| formula | space group | system | theory | remark | result |
|---|---|---|---|---|---|
| Al40O60 glass | - | bismuth atom occupying an aluminum site | HSE06 | this method missed its lab check; a learned potential made the glass; only 3 of 6 sites gave a value | standard deviation of the site distribution of vertical levels for the 0 to +1 transition, referenced to the valence band top 0.17 eV |
| SrAu2GeS4 | I222 | - | r2SCAN+rVV10 | - | energy separation ΔE to the next valence band 1.11 eV |
| KCmO2 | R-3m | - | r2SCAN shifted to the HSE06 gap | - | no(589 nm) 2.02; index of refraction along c at a wavelength of 589 nm 1.89 |
| CaBa2Na3P2Sb | Amm2 | - | r²SCAN | - | lowest Γ-point phonon frequency excluding acoustic modes (imaginary reported as negative) 61.49 cm^-1; orientationally averaged electronic relative permittivity εr,∞ 7.699; static refractive index n(0) averaged over directions 2.775 |
| C15 Laves phase BaPd2 | Fd-3m | electrons | r2SCAN with spin–orbit coupling | The undoped crystal's own electrons and holes change the coefficient by 10 μV/K or more up to 10²¹ per cm³ at 300 K, up to 10²¹ at 600 K and up to 10²¹ at 900 K, and the second set's often at heavier doping and lower temperature too. Those values hang on the overlap, and on giving electrons and holes the same relaxation time. HSE06 gives these bands no gap | Seebeck coefficient (1e+18 cm⁻³ doping, 600 K) -43 μV/K; Seebeck coefficient (1e+19 cm⁻³ doping, 600 K) -43 μV/K; Seebeck coefficient (1e+20 cm⁻³ doping, 600 K) -45 μV/K; Seebeck coefficient (1e+21 cm⁻³ doping, 600 K) -55 μV/K |
| Ni2RhTa | I-4m2 | - | PBEsol | doubtful | electron-phonon mass enhancement parameter λ 0.253 |
| N40O20Si40 glass | - | cobalt atom occupying a silicon site, mean over sites | HSE06 | this method failed its lab check in oxides; a learned potential made the glass | (0/1-) level relative to the valence band maximum 0.89 eV; (0/1-) level's depth below the conduction band minimum 3.79 eV; (1-/2-) level relative to the valence band maximum 2.26 eV; (1-/2-) level's depth below the conduction band minimum 2.43 eV; (1+/1-) level's depth below the conduction band minimum 4.12 eV |
| Cu2Pt2Ti | C2/m | - | r²SCAN | - | average interband contribution to Im(ε) in the 800–2500 nm range 24 |